First-principles data

When the (111) surface of InVF4 (space group C2/c) (ending in F over F, F, F and In2V2) is calculated with r2SCAN+U, the averaged surface energy E_surf is 0.43 J/m^2 and the mean direction-averaged surface stress (tensile positive) is 0.0 N/m.